DFT results

r2SCAN+U+rVV10 predicts that Bi2FeO(SeO3)2Cl3 (space group P21/m) has a band gap pressure coefficient of -10.6 meV/GPa, a computed band gap volume deformation potential of 0.48 eV, a computed derivative of the smallest direct gap with respect to ln V of 0.39 eV, a log-log slope of magnetic moment versus volume of 0.02 and a modulus of hydrostatic compression of 45.3 GPa.
r2SCAN+rVV10 predicts that Rb3Cu3As2 (space group R-3m) has a band gap pressure coefficient of 9.0 meV/GPa, a computed band gap volume deformation potential of -0.24 eV, a computed derivative of the smallest direct gap with respect to ln V of -0.24 eV and a modulus of hydrostatic compression of 26.8 GPa.
r²SCAN predicts that cubic K2Sn2O3 has a band gap pressure coefficient of -117 meV/GPa, a computed band gap volume deformation potential of 3.11 eV, a computed derivative of the smallest direct gap with respect to ln V of 3.07 eV and a modulus of hydrostatic compression of 26.5 GPa.
r²SCAN predicts that BaZrWN4 (space group P21/m) has a band gap pressure coefficient of -10.0 meV/GPa, a computed band gap volume deformation potential of 0.70 eV, a computed derivative of the smallest direct gap with respect to ln V of 0.49 eV and a modulus of hydrostatic compression of 70.5 GPa.